First-principles data

compound, space group, functional, result
Ru2Rh5Pt5, No. 12, DFT-r2SCAN, energy above the ground-state hull 30 meV/atom; cohesive energy 5.69 eV atom⁻¹; D(EF) 1.19 per eV per atom; band value of the electronic specific heat coefficient 33.7 mJ/(mol K²); density 16.29 g/cm3; formation enthalpy with spin-orbit coupling -0.010 eV atom⁻¹
Sr2Pt3Al9, Cmcm, DFT-r2SCAN, energy above the ground-state hull 9 meV/atom; cohesive energy 4.59 eV atom⁻¹; D(EF) 0.16 per eV per atom; band value of the electronic specific heat coefficient 5.3 mJ/(mol K²); density 6.74 g/cm3; formation enthalpy with spin-orbit coupling -0.802 eV atom⁻¹
Au2SnTe3, No. 44, r2SCAN+rVV10, energy above the ground-state hull 109 meV/atom; cohesive energy 3.14 eV atom⁻¹; D(EF) 0.18 per eV per atom; band value of the electronic specific heat coefficient 2.58 mJ/(mol K²); density 7.74 g/cm3; formation enthalpy with spin-orbit coupling -0.031 eV atom⁻¹
MgPd6Ag5, No. 65, DFT-r2SCAN, energy above the ground-state hull 19 meV/atom; cohesive energy 3.58 eV atom⁻¹; D(EF) 0.37 per eV per atom; band value of the electronic specific heat coefficient 10.6 mJ/(mol K²); density 10.44 g/cm3